Simulation summary

orthorhombic Mg3FeSi2O8 (Pmc21) / r²SCAN+U / highest mode slope: 5.2 cm-1/GPa / highest mode Gruneisen parameter: 0.70 / least Gruneisen parameter of modes from 50 cm-1: 0.11 / bulk modulus: 133 GPa; vs observed: Mg1.5Fe0.5SiO4 (alloy, wadsleyite, Imma): bulk modulus = 173 GPa (298 K, isothermal)
monoclinic ZrVO4 (C2/m) / r²SCAN+U / highest mode slope: 4.8 cm-1/GPa / highest mode Gruneisen parameter: 0.74 / bulk modulus: 137 GPa
hexagonal ScRh6P4 (P-6) / DFT (r2SCAN) / highest mode slope: 2.2 cm-1/GPa / highest mode Gruneisen parameter: 0.85 / least Gruneisen parameter of modes from 50 cm-1: -4.7 / bulk modulus: 186 GPa
tetragonal ordered Hf0.5Ti0.5N (P4/mmm) / DFT (r2SCAN) / highest mode slope: 3.6 cm-1/GPa / highest mode Gruneisen parameter: 1.83 / least Gruneisen parameter of modes from 50 cm-1: 1.23 / bulk modulus: 282 GPa
CaCu3Ru4O12 (Im-3) / DFT (r2SCAN) / highest mode slope: 4.8 cm-1/GPa / highest mode Gruneisen parameter: 1.87 / least Gruneisen parameter of modes from 50 cm-1: -0.79 / bulk modulus: 237 GPa
tetragonal BaNi2Sn2O7 (I4/mmm) / r²SCAN+U / highest mode slope: 8.2 cm-1/GPa / highest mode Gruneisen parameter: 1.84 / least Gruneisen parameter of modes from 50 cm-1: 0.4 / bulk modulus: 165 GPa
orthorhombic lithium zinc phosphate (Pna21) / DFT (r2SCAN) / highest mode slope: 5.8 cm-1/GPa / highest mode Gruneisen parameter: 0.30 / least Gruneisen parameter of modes from 50 cm-1: -1.0 / bulk modulus: 58 GPa
hexagonal Y3NiAl3Ge2 (P-62m) / DFT (r2SCAN) / highest mode slope: 5.1 cm-1/GPa / highest mode Gruneisen parameter: 1.39 / least Gruneisen parameter of modes from 50 cm-1: 1.39 / bulk modulus: 92 GPa
monoclinic Cr2TiS4 (C2/m) / DFT (r2SCAN) / highest mode slope: 3.0 cm-1/GPa / highest mode Gruneisen parameter: 0.66 / least Gruneisen parameter of modes from 50 cm-1: 0.04 / bulk modulus: 78 GPa
B27 hafnium monoboride / DFT (r2SCAN) / highest mode slope: 4.0 cm-1/GPa / highest mode Gruneisen parameter: 1.25 / least Gruneisen parameter of modes from 50 cm-1: 1.1 / bulk modulus: 202 GPa
orthorhombic SiAsSe (Pnna) / r²SCAN+rVV10 / highest mode slope: 4.4 cm-1/GPa / highest mode Gruneisen parameter: 0.21 / least Gruneisen parameter of modes from 50 cm-1: -0.1 / bulk modulus: 23 GPa
Tl9GdTe6 (I4/m) / r²SCAN+rVV10 / highest mode slope: 6.3 cm-1/GPa / highest mode Gruneisen parameter: 1.70 / least Gruneisen parameter of modes from 50 cm-1: 0.9 / bulk modulus: 30 GPa
rhombohedral Mg3MoO6 (R3) / DFT (r2SCAN) / highest mode slope: 3.8 cm-1/GPa / highest mode Gruneisen parameter: 0.72 / least Gruneisen parameter of modes from 50 cm-1: 0.72 / bulk modulus: 150 GPa
D019 Fe3Sn / DFT (r2SCAN) / highest mode slope: 3.6 cm-1/GPa / highest mode Gruneisen parameter: 1.62 / least Gruneisen parameter of modes from 50 cm-1: 0.35 / bulk modulus: 120 GPa
half-Heusler TiPtGe (F-43m) / DFT (r2SCAN) / highest mode slope: 3.0 cm-1/GPa / highest mode Gruneisen parameter: 2.01 / least Gruneisen parameter of modes from 50 cm-1: 1.95 / bulk modulus: 167 GPa
trigonal CaAl12Si4O27 (P-3) / DFT (r2SCAN) / highest mode slope: 3.9 cm-1/GPa / highest mode Gruneisen parameter: 0.88 / least Gruneisen parameter of modes from 50 cm-1: 0.68 / bulk modulus: 225 GPa
LN-type zinc metastannate / DFT (r2SCAN) / highest mode slope: 5.3 cm-1/GPa / highest mode Gruneisen parameter: 1.45 / least Gruneisen parameter of modes from 50 cm-1: 0.56 / bulk modulus: 193 GPa
tetragonal Zn3BeS4 (I-42m) / DFT (r2SCAN) / highest mode slope: 11.0 cm-1/GPa / highest mode Gruneisen parameter: 1.77 / least Gruneisen parameter of modes from 50 cm-1: -0.4 / bulk modulus: 83 GPa
gunningite (ZnSO4·H2O) / DFT (r2SCAN) / highest mode slope: -9.2 cm-1/GPa / highest mode Gruneisen parameter: -0.16 / least Gruneisen parameter of modes from 50 cm-1: -3.3 / bulk modulus: 57 GPa
Hf2N2S (Immm) / DFT (r2SCAN) / highest mode slope: 5.6 cm-1/GPa / highest mode Gruneisen parameter: 1.16 / least Gruneisen parameter of modes from 50 cm-1: -2.6 / bulk modulus: 141 GPa
TaMoO4 (Cmmm) / r²SCAN+U / highest mode slope: 4.5 cm-1/GPa / highest mode Gruneisen parameter: 1.24 / least Gruneisen parameter of modes from 50 cm-1: -6.3 / bulk modulus: 223 GPa
cubic Sc3CSb (Pm-3m) / DFT (r2SCAN) / highest mode slope: 8.0 cm-1/GPa / highest mode Gruneisen parameter: 1.68 / least Gruneisen parameter of modes from 50 cm-1: 0.79 / bulk modulus: 106 GPa
monoclinic Ca2HoTaO6 (P21/c) / DFT (r2SCAN) / highest mode slope: 4.7 cm-1/GPa / highest mode Gruneisen parameter: 0.92 / least Gruneisen parameter of modes from 50 cm-1: 0.1 / bulk modulus: 157 GPa